First-principles data

With PET-OMAD-S (machine-learned potential), we obtain for In3SbSeTe5 in Cm a volume of the unit cell (Z = 2) of 585.3 Å³.